At the r2SCAN+rVV10 shifted to the HSE06 gap level, Na₂PrSmSe₄ (#10) shows a refractive index at 589 nm normal to the ab plane of 2.46, a refractive index n_b at 589 nm of 2.65 and a refractive index n_a at 589 nm of 2.65.